* CrYLaO6 in P1: r²SCAN unit cell volume (18 atoms) 251.5 Å³
* BaAlPH2 in Pnma: r2SCAN+rVV10 unit cell volume 452.6 Å³, number of atoms in the cell 20